Simulation summary

Within DFT-r2SCAN, RhH2 (Fm-3m) is found to have a unit cell volume of 81.24 Å³, a number of atoms in the cell of 12 and a volume per atom of 6.770 Å³. InSnAs (I4mm) was studied in DFT-PBEsol, where its unit cell volume (6 atoms) equals 141.9 Å³. Ra2Fe2O5 (I4/mmm) was studied in DFT-r2SCAN, where its volume of the conventional unit cell (Z = 2) equals 273.1 Å³. Within DFT-r2SCAN, PbRe4O12 (Im-3m) is found to have a unit cell volume of 441.7 Å³ and a number of formula units Z of 2. PdPtI4 (R32) was studied in HSE06+D3, where its volume of the conventional unit cell (hexagonal axes) equals 1858 Å³, its number of atoms in the cell equals 54 and its volume per atom equals 34.41 Å³. Within TM, Zr2HgGa (P4/mmm) is found to have a cell volume V of 77.95 Å³ and a number of formula units Z of 1. Cu2HgIn2Se3S2 (Cm) was studied in vdW-DF2, where its cell volume V (Z = 2) equals 546.5 Å³. Within Stillinger-Weber (force field), ordered Hg0.25Cd0.75S0.5Se0.5 (P3m1) is found to have a cell volume of 210.3 Å³ and a number of atoms in the cell of 8. Within DFT-PBEsol, Ca2MgHgSb4 (I-4m2) is found to have a volume of the unit cell of 419.1 Å³, a number of formula units Z of 2 and a volume per atom of 26.19 Å³. Within DFT-HSE06, Zr3W (Pm-3n) is found to have a conventional cell volume of 164.5 Å³ and a number of formula units Z of 2. empressite (AgTe) was studied in B3LYP (remark: it relaxed far from the starting structure), where its volume of the unit cell equals 1060 Å³, its number of atoms in the cell equals 32 and its volume per atom equals 33.14 Å³. ZnAl (Pm-3m) was studied in DFT-PBE, where its unit-cell volume (Z = 1) equals 32.68 Å³. Within DFT-r2SCAN, SnNb2F11 (Ibam) is found to have a cell volume V of 854.6 Å³, a number of atoms in the cell of 56 and a volume per atom of 15.26 Å³. Within SevenNet-l3i5 (machine-learned potential), anatase HfO2 is found to have a cell volume of 169.9 Å³ and a number of formula units Z of 4. In3Al2PAs4 (R3m) was studied in GFN1-xTB (tight binding), where its unit-cell volume (hexagonal axes, 30 atoms) equals 738.4 Å³ and its volume per atom equals 24.61 Å³. Within r2SCAN+U, Mg3VO4 (Cmmm) is found to have a volume of the unit cell (Z = 2) of 152.2 Å³. Ba2GeO3 (Pnma) was studied in DFT-r2SCAN, where its unit cell volume equals 464.6 Å³ and its number of formula units Z equals 4. Within DFT-r2SCAN, Pb5GeSe6 (P-62m) is found to have a cell volume (12 atoms) of 340.9 Å³ and a volume per atom of 28.41 Å³. CaTi2N3 (Immm) was studied in r2SCAN+SOC, where its unit-cell volume equals 142.2 Å³, its number of atoms in the cell equals 12 and its volume per atom equals 11.85 Å³. Rb2IrTe2 (Immm) was studied in DFT-r2SCAN, where its unit cell volume equals 352.9 Å³ and its number of formula units Z equals 2. Within DFT-r2SCAN, V4AsCl5 (C2/m) is found to have a volume of the conventional unit cell (Z = 2) of 411.0 Å³ and a volume per atom of 20.55 Å³. Within SevenNet-0 (machine-learned potential), Ta3Nb3Ir2 (Pmm2) is found to have a unit cell volume of 139.3 Å³ and a number of formula units Z of 1. BaAuGe2 (Cmcm) was studied in DFT-PBEsol, where its volume of the conventional unit cell (Z = 4) equals 382.3 Å³ and its volume per atom equals 23.89 Å³. Within DFT-r2SCAN, InSbO4 (C2/m) is found to have a volume of the conventional unit cell of 339.9 Å³, a number of formula units Z of 4 and a volume per atom of 14.16 Å³.